Computed values

MgAl2ZrO6 (P-3m1); DFT (PBEsol); softest optical mode frequency at q = 0 (negative if unstable) 124.0 1/cm; mean electronic dielectric constant ε_∞ 4.128; direction-averaged n(0) 2.032
Au2CuSn (Fm-3m); DFT (r2SCAN); softest optical mode frequency at q = 0 (negative if unstable) 72.06 1/cm
monoclinic Ba2BiSbO6, [100] axis strained uniaxially by +3%; DFT (r2SCAN); softest optical mode frequency at q = 0 (negative if unstable) -57.30 1/cm; mean electronic dielectric constant ε_∞ 4.925; direction-averaged n(0) 2.219
In5P2Sb3 (I-4m2); DFT (r2SCAN); softest optical mode frequency at q = 0 (negative if unstable) 35.89 1/cm
SnSe, freestanding sheet, +6% in-plane biaxial strain; DFT (PBEsol); softest optical mode frequency at q = 0 (negative if unstable) 45.87 1/cm
Cs2YScS4 (P-3m1); PET-OMat-S (machine-learned potential); softest optical mode frequency at q = 0 (negative if unstable) 46.44 1/cm; mean κ_lat (T = 300 K) 2.678 W/m-K; lattice thermal conductivity perpendicular to the c axis at 300 K 3.140 W/m-K; lattice thermal conductivity parallel to c (300 K) 1.752 W/m-K; average κ_L at 300 K (isotopically pure) 2.682 W/m-K
MgLuCu3Ag (R3m), fixed MgScCu3Ag cell; DFT (PBEsol); softest optical mode frequency at q = 0 (negative if unstable) 89.71 1/cm
ZnCN2 (I-42d), at 4 GPa; DFT (PBEsol); softest optical mode frequency at q = 0 (negative if unstable) 48.44 1/cm
Sc4PAsBi2 (P2/m), P = 1.5 GPa; DFT (PBEsol); softest optical mode frequency at q = 0 (negative if unstable) 65.00 1/cm
ZrAg2Au (I4/mmm); hybrid DFT (HSE06); softest optical mode frequency at q = 0 (negative if unstable) 98.11 1/cm
NiCuPb2 (P-3m1); DFT (r2SCAN); softest optical mode frequency at q = 0 (negative if unstable) 86.80 1/cm
Zr3NbMg2C2 (P3m1); hybrid DFT (HSE06); softest optical mode frequency at q = 0 (negative if unstable) 41.23 1/cm